First-principles data

Crystal; Symmetry; Functional; Result
BaLa2In2O7; P42/mnm; DFT-HSE06; conventional cell volume (Z = 4) 730.1 Å³
Rh2NiAl; P4/mmm; MACE-MPA-0 (machine-learned potential); "volume of the conventional unit cell 52.22 Å³; number of formula units Z 1; volume per atom 13.06 Å³"
CsBiSe2; R3m; DFT-PBEsol; unit cell volume (hexagonal axes, Z = 3) 396.7 Å³
Ba2HgS5; Pnma; BEEF-vdW; "unit-cell volume 933.1 Å³; number of formula units Z 4"